According to DFT (PBEsol), a Na$_3$Ba$_3$PBi$_2$(10-10) slab (P-62m, #189) (d$_{slab}$ = 14.5 Å) has a surface ionisation energy of 2.92 eV.
According to r2SCAN meta-GGA, a niobium oxyphosphate(001) slab (P2$_1$2$_1$2$_1$, #19) has a surface ionisation energy of 8.80 eV.
According to OFR2, a gallium monoxide(100) slab (Immm, #71) (d$_{slab}$ = 9.8 Å) has a surface ionisation energy of 4.73 eV.
At the HSE06 hybrid DFT level, the (110) surface of ZnBe3O4 (I-42m) (ending in ZnBeO2 over O, from the bulk band edges) shows a surface ionisation energy of 6.93 eV.
At the r2SCAN meta-GGA level, the (110) surface of CaTiF6 (Fm-3m) (ending in 2 F over CaTiF2, from the bulk band edges) shows a surface ionisation energy of 9.86 eV.
At the HSE06 hybrid DFT level, the (001) surface of YScO3 (Pnma) (ending in 2 O over O, from the bulk band edges) shows a surface ionisation energy of 6.75 eV.
According to PBEsol+D3(BJ), an aluminum phosphide(001) slab (P4$_2$/mnm, #136) (d$_{slab}$ = 15.6 Å) has a surface ionisation energy of 5.76 eV.
According to r2SCAN meta-GGA, a Sr$_3$EuRhO$_6$(10-11) slab (R-3c, #167) (O-terminated, with SrEu beneath, from the bulk band edges) has a surface ionisation energy of 2.67 eV.
At the HSE06 hybrid DFT level, the (111) surface of half-Heusler TiPtSn (F-43m) (ending in Ti over Pt, from the bulk band edges) shows a surface ionisation energy of 4.23 eV.
According to DFT-LDA, a Mg$_2$CdSe$_3$(010) slab (Cc, #9) (d$_{slab}$ = 12.7 Å) has a surface ionisation energy of 6.35 eV.
At the DFT (PBEsol) level, a potassium magnesium phosphate(11-20) slab (P6$_3$, #173) shows a surface ionisation energy of 4.62 eV.
At the r2SCAN meta-GGA level, the (001) surface of MgP4 (P21/c) (ending in half a plane of P over Mg, from the bulk band edges) shows a surface ionisation energy of 4.75 eV.
At the r2SCAN meta-GGA level, a CaMg$_2$P$_2$(01-11) slab (P-3m1, #164) shows a surface ionisation energy of 4.00 eV.
At the r2SCAN+rVV10 level, a LaCuTeS(11-1) slab (P2$_1$/c, #14) shows a surface ionisation energy of 4.77 eV.
According to r2SCAN meta-GGA, a gadolinium cuprate(111) slab (Cmce, #64) (terminated by 2 O, with 2 Gd beneath, from the bulk band edges) has a surface ionisation energy of 4.95 eV.
At the r2SCAN+rVV10 level, the (11-1) surface of V2Se9 (C2/c) (ending in Se over Se and Se, from the bulk band edges) shows a surface ionisation energy of 5.06 eV.
At the DFT (PBEsol) level, a ScWN$_3$(010) slab (P2$_1$/m, #11) (d$_{slab}$ = 5.2 Å) shows a surface ionisation energy of 4.25 eV.
According to HSE06 hybrid DFT, a Ca$_4$Ru$_2$O$_9$(10-1) slab (P2$_1$/c, #14) (terminated by 3 O, with CaRu$_2$ beneath, from the bulk band edges) has a surface ionisation energy of 6.02 eV.
According to r2SCAN+rVV10, a Na$_2$AuBi(110) slab (Cmcm, #63) (terminated by half a plane of Na, with Bi beneath, from the bulk band edges) has a surface ionisation energy of 3.40 eV.
At the HSE06 hybrid DFT level, a BaZn$_3$(BO$_3$)$_2$F$_2$(0001) slab (P-3, #147) (terminated by half a plane of Ba, with F beneath, from the bulk band edges) shows a surface ionisation energy of 6.05 eV.
At the r2SCAN meta-GGA level, the (10-14) surface of SnGe (R-3m) shows a surface ionisation energy of 4.58 eV.
At the r2SCAN+rVV10 level, the (100) surface of SnSiS3 (P21/c) (ending in half a plane of S over Si, from the bulk band edges) shows a surface ionisation energy of 5.81 eV.
At the r2SCAN meta-GGA level, a Ga$_2$SbP(101) slab (I-42d, #122) (Sb-terminated, with Ga beneath, from the bulk band edges) shows a surface ionisation energy of 4.62 eV.
At the r2SCAN meta-GGA level, a magnesium sulfate(100) slab (I4$_1$/amd, #141) shows a surface ionisation energy of 8.21 eV.
According to r2SCAN meta-GGA, a Ba$_2$Si$_5$N$_8$(100) slab (Pmn2$_1$, #31) has a surface ionisation energy of 5.03 eV.
According to r2SCAN meta-GGA, a NdTa$_2$O$_6$F(110) slab (Imma, #74) (remark: 4f levels left out) has a surface ionisation energy of 7.67 eV.
According to r2SCAN+rVV10, a rubidium calcium bromide(010) slab (Pnma, #62) (RbBr-terminated, with Br beneath, from the bulk band edges) has a surface ionisation energy of 6.30 eV.
According to r2SCAN meta-GGA, a CdZn$_4$S$_5$(11-20) slab (P3m1, #156) has a surface ionisation energy of 6.27 eV.
According to r2SCAN+rVV10, the (100) surface of Cd5TeS4 (I-4m2) (ending in Cd5TeS4 over Cd5TeS4, from the bulk band edges) has a surface ionisation energy of 5.68 eV.
According to HSE06 hybrid DFT, a Cd$_4$BeTe$_5$(132) slab (I-4, #82) (Te-terminated, with Cd$_4$BeTe$_3$ beneath, from the bulk band edges) has a surface ionisation energy of 5.74 eV.
At the r2SCAN meta-GGA level, a Cs$_3$AlO$_3$(100) slab (P2$_1$/c, #14) (Cs-terminated, with O beneath, from the bulk band edges) shows a surface ionisation energy of 2.55 eV.
According to r2SCAN meta-GGA, a Zn$_3$Ta$_2$O$_8$(001) slab (C2/c, #15) (terminated by half a plane of Zn, with O, O, Ta, 2 O, Zn, 2 O, Ta, O, O, 2 Zn and O beneath, from the bulk band edges) has a surface ionisation energy of 7.76 eV.